DFT results

Ag3PO4 (P-43n) by DFT-r2SCAN -> magnetic moment per formula unit 0.00 μB
hexagonal MnCoGe by TM -> magnetic moment per formula unit 3.74 μB
MoClI3 (P63mc) by DFT (LDA) (remark: another spin order may be lower) -> magnetic moment per formula unit 2.0 μB
CsGa3Th3Te3 (P-31m) by DFT-r2SCAN -> magnetic moment per formula unit 0.00 μB
FeSiO4 (C2/c) by r²SCAN+U -> magnetic moment per formula unit 4.00 μB
Zr3GaO (Cmcm) by DFT-r2SCAN -> magnetic moment per formula unit 0.00 μB
Ba8In5Ta5O27 (P-3m1) by DFT-r2SCAN -> magnetic moment per formula unit 0.00 μB
BaPb2F6 (P-3m1) by DFT-r2SCAN -> magnetic moment per formula unit 0.00 μB
MnFe2Ni5 (Cmmm) by DFT (LDA) (remark: another spin order may be lower) -> magnetic moment per formula unit 10.70 μB
SrIn2O4 (Fd-3m) by DFT-HSE06 -> magnetic moment per formula unit 0.00 μB
MnPtPdCu (F-43m) by DFT-PBEsol (remark: not the ground state) -> magnetic moment per formula unit 4.33 μB
Ba6SnN2Te (P-6m2) by r²SCAN+rVV10 -> magnetic moment per formula unit 0.00 μB
Ag2CdIn2Sn (Fmm2) by r²SCAN+rVV10 -> magnetic moment per formula unit 0.00 μB
Pb2RuTaO6 (Pmm2) by AM05 (remark: another spin order may be lower) -> magnetic moment per formula unit 0.89 μB
V3C2As2 (P6_3/mmc) by DFT-r2SCAN -> magnetic moment per formula unit 0.00 μB
Ti3Te4 (C2/m) by r²SCAN+rVV10 -> magnetic moment per formula unit 0.32 μB
Be3BN3 (P6_3mc) by DFT-r2SCAN -> magnetic moment per formula unit 0.00 μB
La6Ti3S14 (P3) by DFT-r2SCAN -> magnetic moment per formula unit 0.00 μB
Sr3WP4 (R3c) by DFT-r2SCAN -> magnetic moment per formula unit 0.00 μB
FePt (R-3m) by DFT-PBEsol -> magnetic moment per formula unit 3.16 μB
Ni5P (P4/mcc) by DFT-PBE -> magnetic moment per formula unit 0.00 μB
BaMnSO (P2_1/m) by N12-SX -> magnetic moment per formula unit 0.00 μB
Tl2ScInSe4 (P2/m) by r²SCAN+rVV10 -> magnetic moment per formula unit 0.00 μB
Ta7Te4 (Amm2) by r²SCAN+rVV10 -> magnetic moment per formula unit 0.00 μB